DFT results

r2SCAN gives a-Ta₀.₇₈Ti₀.₂₂O₂.₃₉ (remark: a learned potential made the glass) a DC dielectric constant of 19.587.

r2SCAN predicts that a-Ge₀.₃₈Te₀.₃₄Sb₀.₂₈ (remark: a learned potential made the glass) has a DC dielectric constant of 33.355.